Simulation summary

RhRu2 (I4/mmm) by WC -> unit-cell volume 81.36 Å³, number of atoms in the cell 6
Cs3SbBr6 (Fm-3m) by WC -> volume of the conventional unit cell 1739 Å³, number of atoms in the cell 40
TaTi5O12 (C2/m) by GGA-PBEsol -> conventional cell volume (36 atoms) 382.1 Å³
HfGeO4 (hafnium germanate) (Cmmm) by CHGNet 0.3.0+D3(BJ) (machine-learned potential) -> cell volume V (Z = 2) 132.7 Å³, volume per atom 11.06 Å³
WMo2Co2 (I4mm) by EAM (force field) -> volume of the conventional unit cell (10 atoms) 142.0 Å³
alpha-PbO2-type tin dioxide (Pbcn) by rigid-ion Morse (force field) -> unit cell volume 142.2 Å³, number of formula units Z 4
Ni5O8 (F-43m) by PET-OMat-S (machine-learned potential) -> volume of the conventional unit cell 552.3 Å³, number of atoms in the cell 52
W2Si (P-31m) by MS2 -> cell volume (Z = 3) 157.1 Å³
PbO (lead(II) oxide) (P63/mmc) by vdW-DF3-opt2 -> cell volume (Z = 2) 70.61 Å³
ordered Hf0.2Zr0.8N (R-3m) by GGA-PBEsol -> unit cell volume (hexagonal axes, 30 atoms) 351.9 Å³
WSb2O6 (Pc) by HSE -> conventional cell volume (18 atoms) 260.3 Å³
Mg6AsP2Br3 (R32) by GGA-PBE -> volume of the unit cell (hexagonal axes) 918.1 Å³, number of formula units Z 3
Ni4Pt2PdCoGe2Si2 (I4mm) by HSE -> unit cell volume 301.1 Å³, number of atoms in the cell 24
TaMg2Se3 (P-3m1) by r²SCAN-L -> unit cell volume 115.6 Å³, number of atoms in the cell 6, volume per atom 19.26 Å³
V2SnBr6 (C2/m) by r²SCAN+rVV10 -> unit cell volume (36 atoms) 1047 Å³
TaCsTe3 (P63/mmc) by optB86b-vdW -> unit cell volume 350.9 Å³, number of formula units Z 2